DFT results

## BaPd2Zn9 (I4_1/amd)
r2SCAN results
number of 5p electrons per barium atom in filled states: 6.0
occupied Ba 5p band centre relative to EF: -13.42 eV
number of 4d electrons per palladium atom in filled states: 9.6
occupied Pd 4d band centre relative to EF: -3.36 eV
number of 3d electrons per zinc atom in filled states: 10
occupied Zn 3d band centre relative to EF: -7.46 eV

## La2Rh3Ru (P6_3/mmc)
r2SCAN results
number of 5d electrons per lanthanum atom in filled states: 2.2
occupied La 5d band centre relative to EF: -2.51 eV
number of 4f electrons per lanthanum atom in filled states: 0.2
occupied La 4f band centre relative to EF: -1.70 eV
number of 4d electrons per ruthenium atom in filled states: 7.2
occupied Ru 4d band centre relative to EF: -2.09 eV

## CdHg4Li2Mg (R-3m)
r2SCAN results
number of 5d electrons per mercury atom in filled states: 10
occupied Hg 5d band centre relative to EF: -7.76 eV
number of 4d electrons per cadmium atom in filled states: 10
occupied Cd 4d band centre relative to EF: -9.50 eV

## Cu3La4Ru (P4/mmm)
r2SCAN results
number of 3d electrons per copper atom in filled states: 9.7
occupied Cu 3d band centre relative to EF: -3.05 eV

## CHf4KN4 (R-3m)
r2SCAN results
number of 2p electrons per nitrogen atom in filled states: 4.2
occupied N 2p band centre relative to EF: -4.24 eV

## NaCl-type AsZr
r2SCAN results
number of 4d electrons per zirconium atom in filled states: 3.1
occupied Zr 4d band centre relative to EF: -3.38 eV
number of 4s electrons per arsenic atom in filled states: 1.5
occupied As 4s band centre relative to EF: -12.04 eV
number of 4p electrons per arsenic atom in filled states: 3.8
occupied As 4p band centre relative to EF: -4.12 eV

## GaNiY2 (P4/mmm)
r2SCAN results
number of 4p electrons per gallium atom in filled states: 2.3
occupied Ga 4p band centre relative to EF: -1.98 eV

## AlCsH8N4 (P4/n)
r2SCAN+rVV10 results
number of 5p electrons per cesium atom in filled states: 5.9
centre of gravity of the occupied Cs 5p states with respect to the top of the valence band: -7.59 eV
number of 3p electrons per aluminum atom in filled states: 1.0
centre of gravity of the occupied Al 3p states with respect to the top of the valence band: -3.48 eV
number of 2p electrons per nitrogen atom in filled states: 4.5
centre of gravity of the occupied N 2p states with respect to the top of the valence band: -3.25 eV